Calculated properties

Ce2Cu2O2TeSe [P4mm] was studied in DFT (r2SCAN), where its quadrupole coupling size (O) equals 0.372 MHz, its highest NQR line (O) equals 0.108 MHz, its field gradient Vzz (Te) equals 8.80 ×10²¹ V/m², its field gradient's asymmetry (Te) equals 0.06, its field gradient Vzz (Se) equals -2.69 ×10²¹ V/m² and its field gradient's asymmetry (Se) equals 0.25.
Within WC, Y2AlN3 [P-3m1] is found to have a calculated band gap of 0.38 eV.
Within a photodiode's simulation (drift-diffusion, with HSE06's gap and AMSET on r2SCAN's bands), chalcopyrite CdSnP2 (wavelength: 670, thickness: 2000, diameter: 20, bias: 3, gap: HSE06, bands: semilocal) is found to have a photodiode bandwidth of 39.93 GHz, a quantum efficiency at 670 nm of 100 %, a bandwidth-efficiency product of 39.93 GHz and a saturation current density of 3586.8 A/cm².
Hg4SiSe6 [Cc] was studied in r2SCAN+rVV10, where its field gradient Vzz (Si) equals -0.82 ×10²¹ V/m².